Compound  Symmetry  Theory  Remark  Formation energy [eV/atom]  experimental value
rhombohedral NbLu2LiO6  R3  MACE-MPA-0 (machine-learned potential)  -  -3.24  -
tetragonal Cu4Ag  I4/m  AM05  -  0.07  -
tetragonal PbCdAs2  P-4m2  r2SCAN+D3(BJ)  doubtful: it includes the strain energy of another functional's geometry  -0.03  -
cubic MnU  Fd-3m  DFT-r2SCAN  -  -0.11  -
triclinic Zn2ScSbSO5  P1  MACE-MPA-0+D3(BJ) (machine-learned potential)  -  -1.90  -
Rb2NpCl6  Fm-3m  r2SCAN+U  -  -2.23  -
epsilon-Cu3Sn  Cmcm  revPBE+D3  -  0.00  Cu3Sn (phase not stated): formation enthalpy = -8 kcal/mol (298 K)
Au3InBi2  I4/mmm  DFT-r2SCAN  -  -0.05  -